With EAM (force field), we obtain for orthorhombic Co7Ag (space group Fmm2) a volume of the unit cell (Z = 4) of 383.2 Å³.

Calculations on orthorhombic PtPd2Ni3Si3 (space group Amm2) with DFT-PBE yield a volume of the unit cell of 230.8 Å³ and a number of atoms in the cell of 18.

Calculations on tetragonal Sr2ZrTiO6 (space group P4/mmm) with MACE-MPA-0 (machine-learned potential) yield a volume of the unit cell (10 atoms) of 135.8 Å³ and a volume per atom of 13.58 Å³.

Calculations on tetragonal Hf2RuGe2 (space group P4/mbm) with HSE12 yield a volume of the unit cell of 169.3 Å³ and a number of formula units Z of 2.

With r2SCAN+rVV10, we obtain for monoclinic ScAlZrSe5 (space group P2_1/m) a volume of the unit cell of 1228 Å³, a number of atoms in the cell of 48 and a volume per atom of 25.59 Å³.

Calculations on TiTaReAg (space group P4/nmm) with DFT-r2SCAN yield a volume of the unit cell of 130.6 Å³ and a number of atoms in the cell of 8.

With DFT (LDA), we obtain for hexagonal TaGeSe2 (space group P-6m2) a volume of the unit cell of 83.48 Å³ and a number of formula units Z of 1.

With DFT-r2SCAN, we obtain for Rb2KAu7 (space group Cmmm) a volume of the unit cell (Z = 2) of 543.8 Å³.

Calculations on W2Mo (space group Cmcm) with EAM (force field) yield a volume of the unit cell (12 atoms) of 190.7 Å³.

Calculations on cubic RhPtSi (space group F-43m) with revTPSS yield a volume of the unit cell (12 atoms) of 176.2 Å³.

Calculations on TiNbWAl (space group Cmm2) with DFT-r2SCAN yield a volume of the unit cell (8 atoms) of 131.7 Å³.

Calculations on cubic In2Sn (space group Fm-3m) with DFT-PBEsol yield a volume of the unit cell of 359.6 Å³, a number of atoms in the cell of 12 and a volume per atom of 29.97 Å³.

With r2SCAN+U, we obtain for triclinic Hf2TiO5 (space group P-1) a volume of the unit cell (16 atoms) of 201.9 Å³ and a volume per atom of 12.62 Å³.

With HSEsol, we obtain for Rb2CuCl4 (space group Cmce) a volume of the unit cell (Z = 4) of 782.0 Å³.

With DFT-r2SCAN, we obtain for trigonal Na2Ta2Se3S (space group P3m1) a volume of the unit cell of 156.1 Å³ and a number of formula units Z of 1.

With DFT-r2SCAN, we obtain for Ni11Ir (space group P4/mmm) a volume of the unit cell (12 atoms) of 131.4 Å³ and a volume per atom of 10.95 Å³.

Calculations on tetragonal barium metatitanate with AM05 yield a volume of the unit cell of 63.82 Å³ and a number of formula units Z of 1.

With DFT-PBEsol, we obtain for defect chalcopyrite cadmium selenogallate a volume of the unit cell of 353.8 Å³ and a number of atoms in the cell of 14.

Calculations on fluorite-type Al2Cu with DFT-PBE yield a volume of the unit cell (Z = 4) of 193.4 Å³ and a volume per atom of 16.12 Å³.

With SCAN, we obtain for tetragonal Al2NAs (space group P-4m2) a volume of the unit cell of 62.10 Å³, a number of atoms in the cell of 4 and a volume per atom of 15.53 Å³.

Calculations on tetragonal LaYGa2O6 (space group P4/mmm) with SevenNet-l3i5 (machine-learned potential) yield a volume of the unit cell of 116.4 Å³ and a number of formula units Z of 1.

With rev-vdW-DF2, we obtain for Ge3Te4 (space group R-3m) a volume of the unit cell (hexagonal axes, Z = 3) of 577.5 Å³.

With PBE0, we obtain for B2 TmZn a volume of the unit cell (Z = 1) of 43.72 Å³ and a volume per atom of 21.86 Å³.

With DFT-PBEsol, we obtain for orthorhombic MgCu2SiTe4 (space group Pmn2_1) a volume of the unit cell of 436.0 Å³ and a number of formula units Z of 2.

With DFT-r2SCAN, we obtain for D019 Co3Pt (space group P6_3/mmc) a volume of the unit cell (8 atoms) of 96.00 Å³.

With DFT-r2SCAN, we obtain for orthorhombic BeMoN2 (space group Pnnm) a volume of the unit cell (Z = 4) of 141.3 Å³.

With vdW-DF2, we obtain for livingstonite (HgSb4S8) a volume of the unit cell (Z = 8) of 3004 Å³ and a volume per atom of 28.88 Å³.

With DFT-r2SCAN, we obtain for monoclinic In3YSb2Te6 (space group Cm) a volume of the unit cell of 834.2 Å³, a number of atoms in the cell of 24 and a volume per atom of 34.76 Å³.

Calculations on ZrIr (space group Cmcm) with DFT-r2SCAN yield a volume of the unit cell of 292.8 Å³ and a number of formula units Z of 8.

With rVV10, we obtain for alpha-MoCl3 (space group C2/m) a volume of the unit cell of 363.6 Å³ and a number of atoms in the cell of 16.

Calculations on SnTe2 (space group P-3m1) with rev-vdW-DF2 yield a volume of the unit cell (3 atoms) of 93.87 Å³.

With r2SCAN+rVV10, we obtain for triclinic Tl6ThI10 (space group P-1) a volume of the unit cell (17 atoms) of 709.8 Å³.